monoclinic Mg3ZnSe4 in No. 8 by PBEsol → average distance from Zn to its 4 nearest neighbors 2.477 angstrom, average distance from Mg to its 4 nearest neighbors 2.561 angstrom